crystal  symmetry  method  result
Nb2Co3Ge  P6_3/mmc  DFT-r2SCAN  net magnetic moment 6.39 μB/formula unit
Sr2ZrIrO6  I4/m  DFT-r2SCAN  total magnetization 1.0 μB per formula unit
Fe11O12  P-1  r²SCAN+U  total magnetic moment per formula unit 0.00 μB
SnV6O12  P-1  r²SCAN+U  total magnetic moment 0.00 μB/formula unit